Simulation summary

Q: What does r2SCAN meta-GGA give for Li4ZnAl3 in R3m?
A: The unit cell volume (hexagonal axes) is 366.5 Å³ and the number of formula units Z is 3.

Q: What does r2SCAN meta-GGA give for Ba2Ag2Te3 in C2/m?
A: The unit cell volume (Z = 4) is 949.2 Å³.

Q: What does r2SCAN meta-GGA give for SrAlTaO5 in C2/c?
A: The unit cell volume is 425.0 Å³, the number of atoms in the cell is 32 and the volume per atom is 13.28 Å³.

Task: estimate the r²SCAN+rVV10 result for Bi24MoSb7Te48 in Cm.
Answer: unit cell volume 5678 Å³, number of atoms in the cell 160 and volume per atom 35.49 Å³